Calculated properties

## monoclinic PtSnSSe3 in Pm
HSE06+D3 results
volume of the unit cell (6 atoms): 137.2 Å³

## trigonal HgZn5Te6 in P3m1
PET-OMat-S (machine-learned potential) results
volume of the unit cell (12 atoms): 368.7 Å³
volume per atom: 30.73 Å³

## trigonal SnTi2S2Se4 in P3m1
rVV10 results
volume of the unit cell (9 atoms): 208.0 Å³

## trigonal La2H2Se in P-3m1
DFT-r2SCAN results
volume of the unit cell: 102.7 Å³
number of atoms in the cell: 5
volume per atom: 20.54 Å³